Simulation summary

Task: estimate the r2SCAN+rVV10 with HSE06 band edges result for Se<sub>Hg</sub> in trigonal ordered Mg<sub>0.5</sub>Hg<sub>0.5</sub>Se in P3m1 (remark: further charges may be stable).
Answer: transition level above valence band (+2/+1) 0.29 eV, transition level below conduction band (+2/+1) 0.85 eV, transition level above valence band (+1/0) 0.48 eV and transition level below conduction band (+1/0) 0.67 eV

Task: estimate the r2SCAN+rVV10 with HSE06 band edges result for V<sub>S</sub> in monoclinic ordered CuAlTe<sub>1.5</sub>S<sub>0.5</sub> in C2.
Answer: transition level above valence band (0/-1) 1.40 eV, transition level below conduction band (0/-1) 0.66 eV, transition level above valence band (-1/-2) 1.77 eV and transition level below conduction band (-1/-2) 0.29 eV

Q: What does r2SCAN with HSE06 band edges give for As<sub>S</sub> in monoclinic LaAg<sub>3</sub>P<sub>2</sub>S<sub>8</sub> in C2/c (frac. coords [0.13, 0.05, 0.02], Wyckoff symbol 8f)?
A: The transition level above valence band (0/-1) is 1.40 eV and the transition level below conduction band (0/-1) is 1.64 eV.

Task: estimate the hybrid DFT (HSE06) result for O<sub>i</sub> in α-alumina in R-3c.
Answer: transition level above valence band (+1/0) 1.23 eV, transition level below conduction band (+1/0) 6.88 eV, transition level above valence band (0/-2) 4.26 eV and transition level below conduction band (0/-2) 3.84 eV

Task: estimate the r2SCAN with HSE06 band edges result for interstitial Mg in MgGe2O5 in P-1 (remark: further charges may be stable).
Answer: transition level above valence band (+2/0) 4.04 eV and transition level below conduction band (+2/0) 0.62 eV

Task: estimate the DD-RSH-CAM result for H<sub>i</sub> in 3R-copper aluminum oxide.
Answer: transition level above valence band (+1/0) 0.78 eV, transition level below conduction band (+1/0) 3.56 eV, transition level above valence band (0/-1) 3.19 eV and transition level below conduction band (0/-1) 1.14 eV

Q: What does r2SCAN with HSE06 band edges give for Cl<sub>O</sub> in LiNbO3-type magnesium titanate in R3c (remark: further charges may be stable)?
A: The transition level above valence band (+1/0) is 4.27 eV and the transition level below conduction band (+1/0) is 0.84 eV.

Task: estimate the DD-RSH-CAM result for H<sub>i</sub> in orthorhombic SrZnO<sub>2</sub> (strontium zinc oxide) in Pnma.
Answer: transition level above valence band (+1/-1) 4.59 eV and transition level below conduction band (+1/-1) 0.73 eV

Q: What does hybrid DFT (HSE06) give for Mg<sub>La</sub> in monoclinic RbLaW<sub>2</sub>O<sub>8</sub> (rubidium lanthanum tungstate) in C2/m?
A: The transition level above valence band (+3/+2) is 0.01 eV and the transition level below conduction band (+3/+2) is 5.19 eV.

Task: estimate the r2SCAN with HSE06 band edges result for interstitial H in AgHg2BS4 in Pmn21.
Answer: transition level above valence band (+1/-1) 1.51 eV and transition level below conduction band (+1/-1) 0.13 eV

Task: estimate the DD-RSH-CAM result for Ge<sub>i</sub> in cubic Mg<sub>2</sub>GeO<sub>4</sub> (magnesium orthogermanate) in Fd-3m (remark: further charges may be stable).
Answer: transition level above valence band (+4/+2) 3.32 eV, transition level below conduction band (+4/+2) 3.89 eV, transition level above valence band (+2/0) 5.13 eV and transition level below conduction band (+2/0) 2.08 eV

Q: What does r2SCAN with HSE06 band edges give for La vacancy in LaAs2P3 in P21/m?
A: The transition level above valence band (0/-1) is 0.02 eV, the transition level below conduction band (0/-1) is 0.07 eV, the transition level above valence band (-1/-2) is 0.08 eV and the transition level below conduction band (-1/-2) is 0.01 eV.

Q: What does DD-RSH-CAM give for Al<sub>Hf</sub> in cubic HfOS (hafnium oxysulfide) in P2<sub>1</sub>3 (remark: further charges may be stable)?
A: The transition level above valence band (0/-1) is 0.72 eV and the transition level below conduction band (0/-1) is 3.65 eV.

Task: estimate the DFT (r2SCAN) result for C on O's site next to Ca on Zr's site in monoclinic ZrO2 in P21/c.
Answer: transition level above valence band (-1/-2) 2.88 eV and transition level above valence band (-2/-4) 2.96 eV

Q: What does r2SCAN with HSE06 band edges give for Co<sub>Cu</sub> in orthorhombic SrCu<sub>2</sub>GeSe<sub>4</sub> in Ama2 (remark: further charges may be stable)?
A: The transition level above valence band (+1/0) is 0.75 eV and the transition level below conduction band (+1/0) is 0.95 eV.

Q: What does r2SCAN with HSE06 band edges give for As vacancy in HoAsO4 in I41/amd (remark: 4f levels left out)?
A: The transition level above valence band (+2/+1) is 1.72 eV, the transition level below conduction band (+2/+1) is 4.35 eV, the transition level above valence band (+1/0) is 3.13 eV and the transition level below conduction band (+1/0) is 2.95 eV.